{"compound": "orthorhombic lithium indium selenide (LiInSe2)", "space_group": "Pmc2_1", "method": "r2SCAN+rVV10", "net magnetic moment [μB per formula unit]": 0.00}